Simulation summary

formula; symmetry; case; functional; electron work function [eV]
HfCo6Ge6; P6/mmm; (10-10) surface, ending in half a plane of Ge over 4 Co; r2SCAN; 4.91